Calculated properties

Calculations on NaAlTe2 in No. 140 (element: Na) with r2SCAN+rVV10, harmonic, at constant volume yield a harmonic heat capacity CV at 298 K (r2SCAN) of 94.4 J/(mol K).
Calculations on BaCuScTe3 in No. 63 with r2SCAN, harmonic, at constant volume yield a harmonic heat capacity CV at 298 K (r2SCAN) of 145.8 J/(mol K).
Calculations on Sc2GeN in No. 194 with r2SCAN, harmonic, at constant volume yield a harmonic heat capacity CV at 298 K (r2SCAN) of 84.0 J/(mol K).
With r2SCAN, harmonic, at constant volume, we obtain for Pd12Au3Sb in No. 229 a harmonic heat capacity CV at 298 K (r2SCAN) of 386 J/(mol K).
With r2SCAN, harmonic, at constant volume, we obtain for Na2ZnS2 in No. 72 a harmonic heat capacity CV at 298 K (r2SCAN) of 116.5 J/(mol K).
Calculations on LiHf2Ta3P6 in No. 193 with r2SCAN, harmonic, at constant volume yield a harmonic heat capacity CV at 298 K (r2SCAN) of 263 J/(mol K).
Calculations on In5S7 in No. 12 with r2SCAN, harmonic, at constant volume yield a harmonic heat capacity CV at 298 K (r2SCAN) of 280 J/(mol K).
Calculations on Bi2(SeO3)2(SeO4) in No. 15 with r2SCAN+rVV10, harmonic, at constant volume yield a harmonic heat capacity CV at 298 K (r2SCAN) of 286 J/(mol K).
Calculations on MgSi2B2O8 in P-1 with r2SCAN+rVV10, harmonic, at constant volume yield a harmonic heat capacity CV at 298 K (r2SCAN) of 181 J/(mol K).
With r2SCAN, harmonic, at constant volume, we obtain for NiMn5N5 in No. 129 a harmonic heat capacity CV at 298 K (r2SCAN) of 221 J/(mol K).
Calculations on Li3Ti3Ta5Ir8Si8 in Amm2 with r2SCAN, harmonic, at constant volume yield a harmonic heat capacity CV at 298 K (r2SCAN) of 591 J/(mol K).
Calculations on Bi2GeO5 in No. 36 with r2SCAN+rVV10, harmonic, at constant volume yield a harmonic heat capacity CV at 298 K (r2SCAN) of 159.2 J/(mol K).
With r2SCAN, harmonic, at constant volume, we obtain for Ba4Nb3O10 in I4/mmm a harmonic heat capacity CV at 298 K (r2SCAN) of 352 J/(mol K).
Calculations on HgMo2Te4 in No. 166 with r2SCAN+rVV10, harmonic, at constant volume yield a harmonic heat capacity CV at 298 K (r2SCAN) of 165.9 J/(mol K).
Calculations on Ta3GaN in No. 63 with r2SCAN, harmonic, at constant volume yield a harmonic heat capacity CV at 298 K (r2SCAN) of 109.5 J/(mol K).
Calculations on Ca2Pd2In in No. 15 with r2SCAN, harmonic, at constant volume yield a harmonic heat capacity CV at 298 K (r2SCAN) of 120.5 J/(mol K).